Within DFT (r2SCAN), α-bismuth triborate is found to have a conventional cell volume (20 atoms) of 227.4 Å³ and a volume per atom of 11.37 Å³. Within DFT (PBE), hafnium indium carbide MAX phase (space group P6_3/mmc) is found to have a unit cell volume of 142.7 Å³ and a number of formula units Z of 2. Cd1 Li2 S2 Se2 Si1 (space group Fmm2) was studied in SevenNet-l3i5 (machine-learned potential), where its unit cell volume equals 732.9 Å³ and its number of formula units Z equals 4. In1 La3 Sn3 (space group C2/m) was studied in DFT (r2SCAN), where its unit cell volume (28 atoms) equals 862.5 Å³ and its volume per atom equals 30.81 Å³. BaLuCuS3 (space group Cmcm) was studied in DFT (r2SCAN), where its unit cell volume equals 538.0 Å³, its number of atoms in the cell equals 24 and its volume per atom equals 22.42 Å³. Within DFT (PBEsol), NaLiSO4 (lithium sodium sulfate) (space group I-4) is found to have a unit cell volume (Z = 2) of 190.9 Å³. Within r²SCAN+D3(BJ), As3 F4 P1 Sr4 (space group Cm) is found to have a conventional cell volume of 480.0 Å³ and a number of atoms in the cell of 24. Within DFT (r2SCAN), ordered Zr0.5Ti0.5N (space group C2/m) is found to have a conventional cell volume (16 atoms) of 174.5 Å³. Within PET-MAD-S 1.6+D3(BJ) (machine-learned potential), As1 Cl1 Se1 (space group P6_3mc) is found to have a volume of the conventional unit cell of 142.8 Å³ and a number of atoms in the cell of 6. Within DFT (r2SCAN), Co6 Ta1 Ti8 W1 (space group I4/mmm) is found to have a volume of the unit cell (Z = 2) of 442.4 Å³ and a volume per atom of 13.82 Å³. Within DFT (PBEsol), C1 Hf3 N3 Zr1 (space group Pm-3m) is found to have a unit cell volume of 93.66 Å³, a number of atoms in the cell of 8 and a volume per atom of 11.71 Å³. Within DFT (PBEsol), PdP2 (space group C2/c) is found to have a conventional cell volume (12 atoms) of 196.8 Å³. Within DFT (r2SCAN), Ag1 Li3 (space group Pmmn) is found to have a unit cell volume (8 atoms) of 134.2 Å³. Mo1 Re1 S5 Te1 W1 (space group Cm) was studied in HSE06+D3(BJ), where its volume of the conventional unit cell (Z = 2) equals 320.4 Å³. Within r²SCAN+rVV10, O7 S1 Ti2 (space group P2/c) is found to have a cell volume V (Z = 2) of 217.4 Å³. Pd1 Pt1 S2 Te2 (space group P2/m) was studied in DFT (PBEsol), where its unit-cell volume (Z = 1) equals 126.7 Å³.